HSE06 gives MoNi3 in Pmmm a unit cell volume (Z = 1) of 46.29 Å³.
r2SCAN predicts that PtAl5 in I4/mcm has a unit cell volume (24 atoms) of 403.0 Å³.
r2SCAN gives Yb4Rh7Ge6 in Im-3m a unit cell volume (34 atoms) of 577.0 Å³.
r2SCAN gives Li2MgPb in P6_3/mmc a volume of the unit cell (Z = 2) of 182.0 Å³ and a volume per atom of 22.74 Å³.
PBEsol predicts that ScZnInO4 in R3m has a unit-cell volume (hexagonal axes) of 262.7 Å³, a number of atoms in the cell of 21 and a volume per atom of 12.51 Å³.
HSE06 gives Mg2AlIn3Se8 in R-3m a unit-cell volume (hexagonal axes) of 1047 Å³ and a number of formula units Z of 3.
PET-OMat-S (machine-learned potential) gives CoNi4Cu5 in P-6m2 a unit cell volume of 112.3 Å³, a number of atoms in the cell of 10 and a volume per atom of 11.23 Å³.
r2SCAN predicts that Ni2PtIn2Ga4 in P-3m1 has a unit cell volume of 307.6 Å³ and a number of formula units Z of 2.
rev-vdW-DF2 gives PbGeO2 in Pc a volume of the conventional unit cell of 142.0 Å³ and a number of atoms in the cell of 8.
r2SCAN+rVV10 gives ZnSb in P63/mmc a cell volume of 88.12 Å³ and a number of formula units Z of 2.
r2SCAN+D4 gives HTeO2F in P2_12_12_1 a cell volume of 251.6 Å³, a number of atoms in the cell of 20 and a volume per atom of 12.58 Å³.
r2SCAN predicts that CaRuNiSi2 in I-4m2 has a volume of the unit cell (Z = 2) of 159.1 Å³.